Cr2Rh3 [I4/mmm, no. 139] (+6.75% shear strain between [110] and [001]) was studied in MACE-MPA-0 (machine-learned potential), where its strain energy Es equals 25.06 meV/atom and its shear stress equals 8.487 GPa.
Within r2SCAN+D3(BJ)-ATM, In4N2PSb [P3m1, no. 156] (-3% biaxial strain in the (0001) plane, other dimensions held) (remark: doubtful) is found to have a strain energy Es of 21.83 meV/atom.
zincblende AlSb (+1% uniaxial strain along [110]) was studied in PBEsol+D3(BJ), where its strain energy Es equals 0.719 meV/atom and its uniaxial normal stress (compression negative) equals 0.789 GPa.
Within MACE-MPA-0 (machine-learned potential), TaMo8 [I4/mmm] (+1.5% shear strain between [001] and [100]) is found to have a strain energy Es of 0.939 meV/atom and a shear stress of 1.261 GPa.
Within PET-OMat-S (machine-learned potential), In3ScO6 [R-3, no. 148] (+5.4% shear strain between [11-20] and [0001]) is found to have a strain energy Es of 7.412 meV/atom and a shear stress of 3.285 GPa.
Within DFT-PBEsol, LaBiAl2O6 [Imm2, no. 44] (-1.5% uniaxial strain along [100]) is found to have a strain energy Es of 2.442 meV/atom and a uniaxial normal stress (compression negative) of -4.885 GPa.
2H-WS2 [P63/mmc, no. 194] (-4.5% uniaxial strain along [1-100], other dimensions held) was studied in DFT (LDA), where its strain energy Es equals 32.09 meV/atom and its uniaxial normal stress (compression negative) equals -13.84 GPa.
Within DFT-PBEsol, antiperovskite Ba3SnO [Pm-3m] (+2.4% biaxial strain in the (110) plane) is found to have a strain energy Es of 9.217 meV/atom and an average in-plane stress (σxx + σyy)/2 (tensile > 0) of 1.950 GPa.
Within AM05, AgAlS2 [P3m1] (-1% uniaxial strain along [11-20]) is found to have a strain energy Es of 0.637 meV/atom and a uniaxial normal stress (compression negative) of -1.101 GPa.
Within rigid-ion Morse (force field), Mg2ZnO3 [Cc, no. 9] (+2.4% biaxial strain in the (001) plane, other dimensions held) is found to have a strain energy Es of 12.23 meV/atom and an average in-plane stress (σxx + σyy)/2 (tensile > 0) of 6.474 GPa.
Within Tersoff (force field), GeSi3 [Cmcm, no. 63] (-2.25% biaxial strain in the (001) plane, other dimensions held) is found to have a strain energy Es of 15.36 meV/atom and an average in-plane stress (σxx + σyy)/2 (tensile > 0) of -5.565 GPa.
SnSi7 [Cm, no. 8] (+1.6% biaxial strain in the (001) plane) was studied in DFT-PBEsol, where its strain energy Es equals 5.628 meV/atom and its average in-plane stress (σxx + σyy)/2 (tensile > 0) equals 2.565 GPa.
GeSi10C [P3m1, no. 156] (-3% biaxial strain in the (0001) plane) was studied in MACE-MPA-0 (machine-learned potential), where its strain energy Es equals 18.52 meV/atom and its average in-plane stress (σxx + σyy)/2 (tensile > 0) equals -5.217 GPa.
Within r2SCAN+D3(BJ), CdHg2ZnTeS3 [Amm2, no. 38] (+2.25% shear strain between [010] and [001]) is found to have a strain energy Es of 1.122 meV/atom and a shear stress of 0.616 GPa.
Within DFT (LDA), 4H-ZnS [P63mc, no. 186] (+2% uniaxial strain along [11-20], other dimensions held) is found to have a strain energy Es of 3.157 meV/atom and a uniaxial normal stress (compression negative) of 2.667 GPa.
Y3ZrRh4 [P4/mmm] (-2% biaxial strain in the (001) plane) was studied in DFT-r2SCAN (remark: doubtful), where its strain energy Es equals 11.53 meV/atom.